DFT results

[GGA-PBEsol] Cd3ZnHg2O6 (C2/c): formation energy = -0.83 eV/atom
[GGA-PBE] orthorhombic Tl2Cu2SnS4 (Ibam): formation energy = -0.32 eV/atom
[r²SCAN] cubic SrTiO3 (Pm-3m): formation energy = -3.45 eV/atom; vs measured: formation enthalpy = -1684 kJ/mol (cubic)
[r2SCAN+rVV10] rhombohedral CdZnAsI (R3m): formation energy = -0.34 eV/atom